{"compound": "BaSrMg2Si2", "space_group": "P4mm", "method": "SCAN", "DOS near EF (about ±0.2 eV) [states/eV per atom]": 0.069}
{"compound": "cesium hexafluorotantalate(V)", "space_group": "R-3", "method": "r2SCAN+rVV10", "cell volume per atom [Å3/atom]": 17}
{"compound": "Ga2AlN2As", "space_group": "Imm2", "method": "DFT-PBEsol", "isotropic aggregate VS [km/s]": 3.647, "Debye temperature ΘD from the average sound velocity [K]": 498.8}
{"compound": "MgGa2SiAs4", "space_group": "I-42m", "system": "mobile holes (h⁺)", "method": "HSE06 + SOC", "largest ratio of power factor to scattering time at 300 K with a thermopower of at least 100 μV/K in magnitude [×10¹⁰ W/(m K² s)]": 8.0, "largest ratio of power factor to scattering time at 600 K with a thermopower of at least 100 μV/K in magnitude [×10¹⁰ W/(m K² s)]": 32}
{"compound": "SrIn", "space_group": "Fdd2", "method": "HSE06 + SOC", "intrinsic charge-carrier density (ni, 300 K) [cm^-3]": 1.4e+20, "intrinsic charge-carrier density (ni, 600 K) [cm^-3]": 2e+20, "intrinsic charge-carrier density (ni, 900 K) [cm^-3]": 3.1e+20}
{"compound": "Ba2IrSi", "space_group": "P-3m1", "method": "DFT (r2SCAN)", "C_abs/V of a small sphere in water (400–700 nm) [μm²/μm³]": 15, "C_abs/V of a small sphere in water (700–1350 nm) [μm²/μm³]": 4.0}
{"compound": "alpha-aluminum oxide", "method": "hybrid DFT (HSE06)", "calculated bandgap [eV]": 7.8, "measured": "band gap 8.7 eV (hR10, ceramic, >99% purity)"}
{"compound": "Sc3InSe6", "space_group": "R3", "method": "PET-OMat-S (machine-learned potential)", "cell volume per atom [Å3/atom]": 25}
{"compound": "Hf2InSb3", "space_group": "P-4m2", "method": "DFT (r2SCAN)", "unscreened Drude plasma energy [eV]": 3.83, "minimum unscreened plasma energy over polarizations [eV]": 2.22, "energy of the lowest plasmon mode [eV]": 15.00, "solar-weighted absorptance of an optically thick sample [%]": 50, "visible light transmittance of a 10 nm film [%]": 28, "width of the energy range where the principal components of Re ε differ in sign [eV]": 0.00}
{"compound": "L12-ordered CoPt3", "system": "at 600 K", "method": "DFT (r2SCAN)", "remark": "metallic, and in good metals electrons carry most of the heat; by PBEsol, their part is 95 W/(m K) at 300 K; the lattice part leaves out scattering by electrons, so may be too high", "phononic part of the thermal conductivity [W m⁻¹ K⁻¹]": 2.8, "isotopically pure κph [W m⁻¹ K⁻¹]": 2.8, "phonon thermal conductivity for a grain size of 100 nm [W m⁻¹ K⁻¹]": 2.2, "phonon thermal diffusivity [mm²/s]": 0.98, "volumetric specific heat at constant volume [MJ/(m³ K)]": 2.83, "heat-capacity-weighted anharmonic linewidth-to-frequency ratio in percent": 3.9}
{"compound": "Ti5Co4Al", "space_group": "P4/mmm", "method": "EAM (force field)", "remark": "doubtful: it relaxed to a cell whose proportions differ from the given one's by over 8%", "cell volume per atom [Å3/atom]": 15}
{"compound": "Co3OF5", "space_group": "P21", "method": "r2SCAN+U", "cell volume per atom [Å3/atom]": 11}
{"compound": "Li4Sr3Ge2N6", "space_group": "C2/m", "system": "electron transport", "method": "HSE06 + SOC", "(S²σ/τ)_max at T = 300 K [×10¹⁰ W/(m K² s)]": 9.4, "(S²σ/τ)_max at T = 600 K [×10¹⁰ W/(m K² s)]": 27, "(S²σ/τ)_max at T = 900 K [×10¹⁰ W/(m K² s)]": 44}
{"compound": "SrCoGaO6", "space_group": "P-31c", "method": "PBEsol+DMFT", "largest paramagnetic-state d-shell local moment at long times [μB]": 1.508, "highest instantaneous on-site magnetic moment of the d electrons [μB]": 2.176}
{"compound": "MgCu8In3", "space_group": "R3m", "method": "DFT (r2SCAN)", "unscreened Drude plasma energy [eV]": 6.38, "energy of the lowest plasmon mode [eV]": 12.46, "LSPR quality factor −ε′/ε″ (λ = 633 nm)": 0.54, "solar-weighted absorptance of an optically thick sample [%]": 29, "visible light transmittance of a 10 nm film [%]": 16, "width of the energy range where the principal components of Re ε differ in sign [eV]": 0.00}
{"compound": "terbium tantalate", "space_group": "C2/c", "system": "at 300 K", "method": "DFT (r2SCAN)", "frequency below which phonons contribute 50% of κL [cm^-1]": 66, "frequency below which phonons contribute 90% of κL [cm^-1]": 277}